At the DFT (r2SCAN) level, Tc5Si3 (space group I4/mcm) shows an intensity reflection coefficient at 450 nm of 53 %, an intensity reflection coefficient at 550 nm of 53 %, an intensity reflection coefficient at 633 nm of 56 % and an intensity reflection coefficient at 650 nm of 56 %.

According to DFT (r2SCAN), Sn2Si3C3 (space group Pm) (+1% biaxial strain in the (100) plane, other dimensions held) has a lowest optical-branch frequency at the BZ center (negative for an imaginary mode) of 73.05 cm-1.

At the hybrid DFT (HSE06) level, Mn2Se3 (space group C2/m) shows a calculated single-spin-channel band gap of 2.00 eV.

According to DFT (r2SCAN), TiTa3Co8Ga3Si (space group Pm-3m) has a mass density of 10.66 g/cm^3, a decomposition energy ΔE_d (compound minus competing phases) of 15 meV per atom, a cohesive energy (E_coh) of 5.41 eV atom⁻¹ and an electronic density of states at the Fermi level N(E_F) of 0.19 per eV per atom.

According to DFT (r2SCAN), Ti3NbPd2 (space group P4/mmm) has an intensity reflection coefficient at 450 nm of 49 %, an intensity reflection coefficient at 550 nm of 53 %, an intensity reflection coefficient at 633 nm of 62 % and an intensity reflection coefficient at 650 nm of 63 %.

At the r²SCAN+U level, PbCu2Te2O6Cl2 (space group P21) shows an average partial charge on lead by Bader partitioning of 1.49 e, an average partial charge on copper by Bader partitioning of 1.20 e, an average partial charge on tellurium by Bader partitioning of 2.34 e, an average partial charge on chlorine by Bader partitioning of -0.69 e and an average partial charge on oxygen by Bader partitioning of -1.20 e.

According to r²SCAN+rVV10 with HSE06 band edges, a Sc monovacancy (V_Sc) in GaSc3Te6 (space group Cmc21) (Wyckoff 8b, (x, y, z) = (0.18, 0.4, 0.11)) has a ZPL energy for hole capture by the -2 charge state of 0.61 eV, a relaxation energy for hole capture in charge state -2 of 0.20 eV, an average phonon energy ⟨ħω⟩ for hole trapping at a defect of charge -2 of 8 meV, a lower-bound estimate of the Huang–Rhys parameter S for hole trapping in charge state -2 of 24.9, a ΔE_b (classical, nonradiative hole capture, q = -2) of 0.21 eV and a peak emission energy E_em for hole capture at charge -2 (if radiative) of 0.41 eV.

In experiments on As2Se3 (amorphous), the bulk modulus is 14.038 GPa (298 K, isothermal, ultrasonic interferometry). According to r²SCAN+rVV10, As2Se3 (space group Pnma) has a bulk elastic modulus of 25 GPa.

At the DFT (r2SCAN) level, K3TeO3F3 (space group R3) shows a rigidity modulus of 17.0 GPa, an elastic modulus (E) of 44.3 GPa, a Poisson ratio (ν) of 0.30, a mass density of 3.40 g/cm^3, a hydrostatic bulk modulus of 35.3 GPa and a universal anisotropy index (5G_V/G_R + K_V/K_R − 6) of 0.58.

At the DFT (r2SCAN) level, Zr2Ni9Al (space group P4/mmm) shows a magnitude of e²qQ/h at the Al site of 0.929 MHz and a max. NQR freq. (Al) of 0.279 MHz.

At the DFT (r2SCAN) level, Sr2YSbO6 (space group P21/c) shows a rigidity modulus of 78 GPa and an elastic modulus (E) of 198 GPa.

At the DFT (r2SCAN) level, Sn4ZnAg3Ca2 (space group P-4m2) shows an average partial charge on calcium by Bader partitioning of 1.44 e, an average partial charge on silver by Bader partitioning of -0.58 e, an average partial charge on zinc by Bader partitioning of 0.05 e and an average partial charge on tin by Bader partitioning of -0.29 e.

At the DFT (r2SCAN) level, AgLiB2Se4 (space group I-4) (using the LiAgB2S4 cell parameters) shows a lowest optical-branch frequency at the BZ center (negative for an imaginary mode) of 38.43 cm-1.

At the r²SCAN+U level, pyroxene-type iron metagermanate shows a calculated energy gap of 1.22 eV.

At the r²SCAN+U level, WAlO4 (space group C2/m) (at T = 300 K) shows a percentage ratio of third-order to harmonic forces under classical thermal sampling of 12, a % of heat-carrying phonon scattering from 4ph processes of 2 and a percentage contribution of tunneling to thermal conductivity of 1.

At the DFT (PBEsol) level, a neutral Ru monovacancy (V_Ru) in Ir3Ru (space group Pm-3m) (supercell size: 32 atoms) shows an electronic DOS in a window of about ±0.4 eV centered on the Fermi energy of 0.877 states/eV per atom.

According to DFT (r2SCAN), La5AgS8 (space group I-4) has a Pugh's ratio B/G of 2.42, a compressional wave velocity of 4.51 km s⁻¹, a S-wave velocity V_S of 2.33 km s⁻¹, a mean sound velocity v_m of 2.61 km s⁻¹, a Debye temperature θ_D of 270 K and a lower limit of lattice thermal conductivity of 0.62 W/m·K.

At the hybrid DFT (HSE06) level, Sn2Ca6BaTl2As2Se7 (space group P-3m1) shows a calculated energy gap of 0.56 eV.

At the r²SCAN+U level, Cr(SO4)F (space group P-1) shows an average partial charge on chromium by Bader partitioning of 2.05 e, an average partial charge on sulfur by Bader partitioning of 4.13 e, an average partial charge on oxygen by Bader partitioning of -1.37 e and an average partial charge on fluorine by Bader partitioning of -0.70 e.

At the DFT (r2SCAN) level, the (10-10) surface of LiEu4(CN2)3I3 (space group P63/mmc) (ending in I over 2 Eu, from the bulk band edges) shows a conduction band minimum below the vacuum level of 1.53 eV.

According to PET-OMat-S (machine-learned potential), Mg2AgZn3 (space group R-3m) has a mean atomic volume of 17.3 Å³ per atom.

At the r²SCAN+rVV10 level, a random substitutional alloy of CuAl(Te0.625S0.375)2 (space group I-42d) shows an alloy mixing energy E_mix of 53.2 meV per atom, an interaction parameter of mixing Ω_mix of 0.454 eV per shared site, a mass density of 4.86 g/cm^3 and an excess volume relative to Vegard's law of -0.2 %.

At the PET-OMat-S+D3(BJ) (machine-learned potential) level, Al2GaInP2As2 (space group Cm) shows a highest Γ-point phonon frequency of the simulation cell of 411.9 cm-1.

According to WC, Ag3FeF7 (space group Cmmm) (shear strain of +1.8% between the [100] and [001] directions) has an electronic DOS in a window of about ±0.4 eV centered on the Fermi energy of 0.527 states/eV per atom, a spin polarisation near the Fermi level of 36.07 % and a highest spin magnetic moment among all atomic sites of 3.971 μB.

According to r²SCAN+rVV10, Cmce BaSiN2(010) on Pnna BiNbO4(010) has a separation work of 1.05 J m-2, a shortest interatomic distance across the interface of 2.17 Å and an interface dipole potential step ΔV of -1.75 eV.

According to r²SCAN+rVV10, CrMnSe4 (space group C2/m) has a magnetic polarization J of 0.50 T and a spin polarization at E_F of 45 %.

At the DFT (r2SCAN) level, a neutral Fe vacancy in Fe2Al3Si3 (space group P21/c) (site 4e at 0.17 0.12 0.23, Fe-rich) shows a formation energy before relaxation of 2.50 eV and a ΔM_net of 0.0 μB.

According to DFT (r2SCAN), CuRhBaSb2 (space group P4/nmm) has a d_NN(Rh–Sb) of 2.65 Å, a d_NN(Cu–Sb) of 2.73 Å and a d_NN(Ba–Cu) of 3.48 Å.

According to DFT (r2SCAN), a (110)-oriented CoFe7 surface (space group Im-3m) has a DFT-r2SCAN adsorption energy of atomic hydrogen of -0.78 eV, a DFT-r2SCAN adsorption energy of atomic sulfur of -2.67 eV and a difference in adsorption energies (H minus S) at the r²SCAN level of 1.89 eV.

At the ωB97X level, VTiO3 (space group R3c) shows a calculated minimum direct band gap of 5.967 eV and a highest spin magnetic moment among all atomic sites of 2.407 μB.

According to DFT (r2SCAN), CeLa4N5 (space group I4) has a partial DOS of La 5d states at E_F per eV and La atom of 0.38, a partial DOS of La 4f states at E_F per eV and La atom of 0.030, a partial DOS of Ce 5d states at E_F per eV and Ce atom of 0.16, a partial DOS of Ce 4f states at E_F per eV and Ce atom of 1.23 and a partial DOS of N 2p states at E_F per eV and N atom of 0.030.

According to r²SCAN+rVV10, Sr2YHfAs4 (space group P2/m) has an absorptive part ε_2 of the interband dielectric function averaged from 800 to 2500 nm of 12.